First-principles data

rhombohedral beta-CuSCN, 1s core orbital of nitrogen
functional: DFT-HSE06
binding energy E_B (E_VBM = 0): 397.62 eV

beta-Ba₂TiO₄, 3d5/2 core orbital of barium
functional: DFT-HSE06
binding energy E_B (E_VBM = 0): 773.20 eV

ZrGeO4 [I41/a], Zr 3d5/2 core level
functional: DFT-HSE06
binding energy E_B (E_VBM = 0): 178.36 eV

bismuth iron oxide Bi₂Fe₄O₉ [No. 55], 4f7/2 core orbital of bismuth
functional: r2SCAN+U
binding energy E_B (E_VBM = 0): 157.18 eV